Formula  Symmetry  Functional  Density of states at the Fermi level [per eV per atom]
tetragonal Au₂PdMg₃  No. 123  r2SCAN  0.30
rhombohedral Al₂Fe₃V₃  No. 160  r2SCAN  0.027
tetragonal IrNi₃Hf₂Si₄  No. 115  r2SCAN  0.30
hexagonal Pb₃NiHo₅  No. 193  r2SCAN  0.73
La2Pt4Zn3Ga  P-4m2  r2SCAN  0.46
rhombohedral PtNi  No. 166  r2SCAN  0.61
Ba2GaN  Pnma  r2SCAN+rVV10  0.37
tetragonal NiFeMn₂  No. 119  r2SCAN  0.57